Computed values

Crystal & Space group & Method & Result \\
\hline
NiIr3Zn4 intermetallic & I4/mmm & r2SCAN & nickel 3d density of states at the Fermi energy per eV per nickel atom 0.59; iridium 5d density of states at the Fermi energy per eV per iridium atom 0.78; zinc 3d density of states at the Fermi energy per eV per zinc atom 0.025 \\
FePdAu intermetallic & Cmcm & r2SCAN & iron 3d density of states at the Fermi energy per eV per iron atom 1.10; palladium 4d density of states at the Fermi energy per eV per palladium atom 0.30; gold 5d density of states at the Fermi energy per eV per gold atom 0.16 \\
Sr2Zn15In2 intermetallic & R-3m & r2SCAN & strontium 4d density of states at the Fermi energy per eV per strontium atom 0.53; zinc 3d density of states at the Fermi energy per eV per zinc atom 0.005; indium 5s density of states at the Fermi energy per eV per indium atom 0.025; indium 5p density of states at the Fermi energy per eV per indium atom 0.25 \\
gold gallium antimonide Au6GaSb2 & C2/m & r2SCAN & gold 5d density of states at the Fermi energy per eV per gold atom 0.10; gallium 4s density of states at the Fermi energy per eV per gallium atom 0.16; gallium 4p density of states at the Fermi energy per eV per gallium atom 0.35; antimony 5s density of states at the Fermi energy per eV per antimony atom 0.047; antimony 5p density of states at the Fermi energy per eV per antimony atom 0.56 \\
PrRu2Al10 intermetallic & Cmcm & r2SCAN & praseodymium 5d density of states at the Fermi energy per eV per praseodymium atom 0.38; ruthenium 4d density of states at the Fermi energy per eV per ruthenium atom 0.26; aluminum 3p density of states at the Fermi energy per eV per aluminum atom 0.14 \\
lanthanum tantalum vanadium nitride La2TaVN5 & P21 & r2SCAN & lanthanum 5d density of states at the Fermi energy per eV per lanthanum atom 0.097; lanthanum 4f density of states at the Fermi energy per eV per lanthanum atom 0.018; tantalum 5d density of states at the Fermi energy per eV per tantalum atom 0.13; vanadium 3d density of states at the Fermi energy per eV per vanadium atom 0.30; nitrogen 2p density of states at the Fermi energy per eV per nitrogen atom 0.021 \\
Sc6Ru5Al intermetallic & Immm & r2SCAN & scandium 3d density of states at the Fermi energy per eV per scandium atom 0.31; ruthenium 4d density of states at the Fermi energy per eV per ruthenium atom 0.25; aluminum 3p density of states at the Fermi energy per eV per aluminum atom 0.35 \\
lanthanum magnesium germanide LaMgGe & P4/nmm & r2SCAN & lanthanum 5d density of states at the Fermi energy per eV per lanthanum atom 0.61; lanthanum 4f density of states at the Fermi energy per eV per lanthanum atom 0.050; germanium 4s density of states at the Fermi energy per eV per germanium atom 0.021; germanium 4p density of states at the Fermi energy per eV per germanium atom 0.043 \\
K3U3GeS8 & R-3m & r²SCAN+rVV10 & uranium 6d density of states at the Fermi energy per eV per uranium atom 0.16; uranium 5f density of states at the Fermi energy per eV per uranium atom 0.90; germanium 4s density of states at the Fermi energy per eV per germanium atom 0.00; germanium 4p density of states at the Fermi energy per eV per germanium atom 0.003; sulfur 3p density of states at the Fermi energy per eV per sulfur atom 0.042 \\
strontium palladium platinum silicide SrPdPtSi2 & I-4m2 & r2SCAN & strontium 4d density of states at the Fermi energy per eV per strontium atom 0.46; palladium 4d density of states at the Fermi energy per eV per palladium atom 0.35; platinum 5d density of states at the Fermi energy per eV per platinum atom 0.45; silicon 3p density of states at the Fermi energy per eV per silicon atom 0.48 \\
ScZrCu6 intermetallic & Pmm2 & r2SCAN & scandium 3d density of states at the Fermi energy per eV per scandium atom 0.71; zirconium 4d density of states at the Fermi energy per eV per zirconium atom 1.19; copper 3d density of states at the Fermi energy per eV per copper atom 0.096 \\
YScRuPt intermetallic & P4mm & r2SCAN & yttrium 4d density of states at the Fermi energy per eV per yttrium atom 0.20; scandium 3d density of states at the Fermi energy per eV per scandium atom 0.23; ruthenium 4d density of states at the Fermi energy per eV per ruthenium atom 0.17; platinum 5d density of states at the Fermi energy per eV per platinum atom 0.090 \\